DFT results

| Compound | Symmetry | Case | Method | Result |
|---|---|---|---|---|
| tetragonal cobalt nickel arsenide Co2Ni9As | P4/mmm | -2.4% (001) biaxial strain | PBEsol+SOC | electronic density of states near the Fermi level (within about 0.4 eV) 1.258 states/eV per atom; highest spin moment of any atom 1.684 μB; maximum absolute local orbital moment 0.092 μB |
| hexagonal Er-Tl compound Er5Tl3 | P63/mcm | neutral vacant Er site (VEr), 4d site at (1/3, 2/3, 0), Er-rich limit | r2SCAN | formation enthalpy 2.4 eV |
| 10H-ZnS | - | interstitial H (H_i) | r2SCAN with HSE06 band edges | full width at half maximum of the emission band at room temperature for hole capture at charge -1 0.50 eV |
| rhombohedral Y6Pb8OF32 | R-3 | - | r2SCAN | energy above the convex hull 22 meV atom⁻¹; cohesive energy Ec 5.15 eV per atom; mass per unit volume 6.79 g cm⁻³; formation energy per atom including spin-orbit coupling -3.424 eV per atom |